{"formula": "amorphous silicon magnesium oxynitride (Si0.95Mg0.05O1.517N0.289)", "xc": "r²SCAN+rVV10", "remark": "a learned potential made the glass; the cells have voids", "density [g/cm³]": 2.41}
{"formula": "MoSeS", "sg": "P-6m2", "case": "interstitial H, in the growth that favours it most", "xc": "r²SCAN+rVV10 with HSE06 band edges", "formation energy with Fermi level in mid gap [eV]": 1.24}
{"formula": "kesterite Cu2ZnSnSe4", "sg": "I-4", "case": "Al substituting for Zn (AlZn)", "xc": "r²SCAN with HSE06 band edges", "transition level above valence band (+1/0) [eV]": 0.77, "transition level below conduction band (+1/0) [eV]": 0.01}
{"formula": "Zn2Si2SbAs3", "sg": "C2", "xc": "r2SCAN", "calculated least direct gap [eV]": 1.03, "calculated band gap with spin-orbit coupling [eV]": 0.94}
{"formula": "Mg2Ni(SeO3)2Cl2", "sg": "C2/m", "xc": "r²SCAN+U", "hole mass (along a) [m_e]": 4.7, "hole mass (along b) [m_e]": 13}
{"formula": "YCuAsO", "sg": "P4/nmm", "xc": "r2SCAN", "states at the Fermi level [per eV per atom]": 0.45}
{"formula": "NbOI2", "sg": "C2", "case": "at T = 300 K", "xc": "r²SCAN+rVV10", "median free path (heat carriers) [nm]": 36, "median speed (heat carriers) [km/s]": 2.6, "median lifetime (heat carriers) [ps]": 16}
{"formula": "CsPbCrCl6", "sg": "P312", "xc": "r²SCAN+U+rVV10", "field gradient Vzz (Cr) [×10²¹ V/m²]": 0.013, "field gradient's asymmetry (Cr)": 0.07, "quadrupole coupling size (Cr) [MHz]": 0.046, "highest NQR line (Cr) [MHz]": 0.023, "field gradient Vzz (Cl) [×10²¹ V/m²]": 10.3, "field gradient's asymmetry (Cl)": 0.74}
{"formula": "CaPdZn2Ga", "sg": "Imm2", "xc": "r2SCAN", "mean Bader charge (Ca) [e]": 1.43, "mean Bader charge (Pd) [e]": -0.85, "mean Bader charge (Zn) [e]": -0.17, "mean Bader charge (Ga) [e]": -0.23}
{"formula": "ZrRh2In2", "sg": "P-3m1", "xc": "r2SCAN", "remark": "metallic, and in good metals electrons carry most of the heat", "bulk over shear modulus": 2.98, "longitudinal sound speed [km/s]": 4.71, "transverse sound speed [km/s]": 2.27, "mean sound speed [km/s]": 2.55, "Debye temperature [K]": 282, "minimum lattice thermal conductivity [W/(m K)]": 0.71}
{"formula": "cubic CuBr (110) on a hexagonal MgMoN2 (10-12) substrate", "xc": "r²SCAN+rVV10 with HSE06 band edges", "valence offset (film less substrate) [eV]": -1.05, "conduction offset (film less substrate) [eV]": -0.146}
{"formula": "Dy3Lu2Se7", "sg": "C2/m", "xc": "r2SCAN", "volume [Å³/atom]": 25.1}
{"formula": "CuGaSiSe4", "sg": "Aem2", "xc": "B1WC", "remark": "doubtful: it includes the strain energy of another functional's geometry", "energy relative to the I-4 order [meV/atom]": 44.67}
{"formula": "HfZr2Ir2In3", "sg": "Amm2", "case": "Ir-193 Mossbauer data", "xc": "r2SCAN", "isomer shift against Ir metal (Ir) [mm/s]": 1.59}
{"formula": "HfTiCr4", "sg": "F-43m", "xc": "r2SCAN", "unscreened plasma energy of free electrons [eV]": 4.08, "lowest plasmon [eV]": 10.16, "plasmonic quality −ε1/ε2 at 633 nm": 0.20, "sunlight absorbed by an opaque piece [%]": 36, "daylight through a 10 nm film [%]": 11, "mean interband ε2 from 800 to 2500 nm": 44}
{"formula": "CsRbPuO3", "sg": "C2/c", "xc": "r²SCAN+U", "calculated least direct gap [eV]": 1.61, "calculated band gap with spin-orbit coupling [eV]": 1.56}
{"formula": "TlCrSeO6", "sg": "P312", "xc": "r2SCAN", "states at the Fermi level [per eV per atom]": 0.034}
{"formula": "C4H12Cl2CoN20", "sg": "P4nc", "case": "under an applied pressure of 8 GPa", "xc": "r²SCAN+rVV10", "remark": "doubtful", "mean electron mass [m_e]": 8.09}
{"formula": "ZnAlBO4", "sg": "I-4", "case": "ε_biax = -0.8% in the (001) plane", "xc": "HSE06", "calculated smallest direct gap [eV]": 6.418}
{"formula": "LaBiO2Te", "sg": "I4mm", "case": "at 300 K", "xc": "r2SCAN", "frequency below which heat is carried (50%) [cm-1]": 60, "frequency below which heat is carried (90%) [cm-1]": 334}
{"formula": "InGa5P3Bi3", "sg": "P3m1", "xc": "MACE-MPA-0 (machine-learned potential)", "remark": "without LO-TO splitting", "top optical phonon [cm-1]": 318}
{"formula": "Mg5ZnGa6", "sg": "Immm", "xc": "r2SCAN", "permittivity at 633 nm (ε1)": -23, "permittivity at 633 nm (ε2)": 24}
{"formula": "Y2Ir2Al", "sg": "Immm", "xc": "r2SCAN", "energy of formation [eV/atom]": -1.00}
{"formula": "BaInSn2Br8", "sg": "P2/m", "xc": "r²SCAN+rVV10", "calculated band gap with spin-orbit coupling [eV]": 0.00}